[r²SCAN] PtSO4 (P42/m, No. 84), at 300 K: third-order force as a percentage of the second-order force for classical thermal displacements = 13, percentage share of four-phonon interactions in the scattering of heat-conducting phonons = 11, percentage contribution of tunneling to thermal conductivity = 1
[r²SCAN] CaFe2O4-type BaLa2O4, at 300 K: third-order force as a percentage of the second-order force for classical thermal displacements = 16, percentage share of four-phonon interactions in the scattering of heat-conducting phonons = 17, percentage contribution of tunneling to thermal conductivity = 24
[r2SCAN+U] CoAl4B2O10 (P21/c, No. 14), at 300 K: third-order force as a percentage of the second-order force for classical thermal displacements = 11, percentage share of four-phonon interactions in the scattering of heat-conducting phonons = 3, percentage contribution of tunneling to thermal conductivity = 6
[r²SCAN] KNaPrTaO5 (P4/nmm), at 300 K: third-order force as a percentage of the second-order force for classical thermal displacements = 16, percentage share of four-phonon interactions in the scattering of heat-conducting phonons = 12, percentage contribution of tunneling to thermal conductivity = 12
[r²SCAN] CrB-type VB (Cmcm, No. 63), at 600 K: third-order force as a percentage of the second-order force for classical thermal displacements = 14, percentage share of four-phonon interactions in the scattering of heat-conducting phonons = 3, percentage contribution of tunneling to thermal conductivity = 0.00
[r2SCAN+U] LiFeO2 (Pna21, No. 33), at 600 K: third-order force as a percentage of the second-order force for classical thermal displacements = 28, percentage share of four-phonon interactions in the scattering of heat-conducting phonons = 11, percentage contribution of tunneling to thermal conductivity = 4
[r²SCAN] Ca4HoO(BO3)3 (Cm, No. 8), at 300 K: third-order force as a percentage of the second-order force for classical thermal displacements = 14
[r²SCAN] CoPS (Pbca, No. 61), at 300 K: third-order force as a percentage of the second-order force for classical thermal displacements = 11, percentage share of four-phonon interactions in the scattering of heat-conducting phonons = 3, percentage contribution of tunneling to thermal conductivity = 1
[r²SCAN] Ga2Ti7O6 (C2/m, No. 12), at 600 K: third-order force as a percentage of the second-order force for classical thermal displacements = 22, percentage share of four-phonon interactions in the scattering of heat-conducting phonons = 8, percentage contribution of tunneling to thermal conductivity = 7
[r²SCAN] Ag2FeGeS4 (I-4, No. 82), at 300 K: third-order force as a percentage of the second-order force for classical thermal displacements = 22, percentage share of four-phonon interactions in the scattering of heat-conducting phonons = 30, percentage contribution of tunneling to thermal conductivity = 15
[r²SCAN] Ba2Si (Pnma, No. 62), at 300 K: third-order force as a percentage of the second-order force for classical thermal displacements = 20, percentage share of four-phonon interactions in the scattering of heat-conducting phonons = 11, percentage contribution of tunneling to thermal conductivity = 10
[r²SCAN] NaTbS2 (R-3m, No. 166), at 600 K: third-order force as a percentage of the second-order force for classical thermal displacements = 28, percentage share of four-phonon interactions in the scattering of heat-conducting phonons = 17, percentage contribution of tunneling to thermal conductivity = 7
[r²SCAN] YCu3(OH)6Cl3 (P-3m1, No. 164), at 300 K: third-order force as a percentage of the second-order force for classical thermal displacements = 18, percentage share of four-phonon interactions in the scattering of heat-conducting phonons = 19
[r²SCAN] CaCuF4 (I4/mcm, No. 140), at 600 K: third-order force as a percentage of the second-order force for classical thermal displacements = 28, percentage share of four-phonon interactions in the scattering of heat-conducting phonons = 16, percentage contribution of tunneling to thermal conductivity = 23
[r²SCAN] CrSbS (P213, No. 198), at 300 K: third-order force as a percentage of the second-order force for classical thermal displacements = 17, percentage share of four-phonon interactions in the scattering of heat-conducting phonons = 3, percentage contribution of tunneling to thermal conductivity = 1
[r²SCAN] scrutinyite (PbO2), at 300 K: third-order force as a percentage of the second-order force for classical thermal displacements = 17, percentage share of four-phonon interactions in the scattering of heat-conducting phonons = 5, percentage contribution of tunneling to thermal conductivity = 4
[r²SCAN] PtRhF6 (P-1, No. 2), at 600 K: third-order force as a percentage of the second-order force for classical thermal displacements = 26, percentage share of four-phonon interactions in the scattering of heat-conducting phonons = 17, percentage contribution of tunneling to thermal conductivity = 9
[r2SCAN+U] La2NiCoO6 (R-3, No. 148), at 600 K: third-order force as a percentage of the second-order force for classical thermal displacements = 22, percentage share of four-phonon interactions in the scattering of heat-conducting phonons = 19, percentage contribution of tunneling to thermal conductivity = 33
[r2SCAN+rVV10] In2AlSb3 (I-4m2, No. 119), at 600 K: third-order force as a percentage of the second-order force for classical thermal displacements = 25, percentage share of four-phonon interactions in the scattering of heat-conducting phonons = 31, percentage contribution of tunneling to thermal conductivity = 2
[r2SCAN+U] ZrTaVO6 (P42nm, No. 102), at 300 K: third-order force as a percentage of the second-order force for classical thermal displacements = 15, percentage share of four-phonon interactions in the scattering of heat-conducting phonons = 6, percentage contribution of tunneling to thermal conductivity = 8
[r²SCAN] CaB2C6 (Fmm2, No. 42), at 300 K: third-order force as a percentage of the second-order force for classical thermal displacements = 9, percentage share of four-phonon interactions in the scattering of heat-conducting phonons = 4, percentage contribution of tunneling to thermal conductivity = 1
[r²SCAN] BaSn(BO3)2 (R-3, No. 148), at 600 K: third-order force as a percentage of the second-order force for classical thermal displacements = 20, percentage share of four-phonon interactions in the scattering of heat-conducting phonons = 28, percentage contribution of tunneling to thermal conductivity = 19
[r²SCAN] Ni3Sn4 (C2/m), at 600 K: third-order force as a percentage of the second-order force for classical thermal displacements = 29, percentage share of four-phonon interactions in the scattering of heat-conducting phonons = 11, percentage contribution of tunneling to thermal conductivity = 11
[r²SCAN] L12 Mn3Ge, at 600 K: third-order force as a percentage of the second-order force for classical thermal displacements = 23, percentage share of four-phonon interactions in the scattering of heat-conducting phonons = 20, percentage contribution of tunneling to thermal conductivity = 4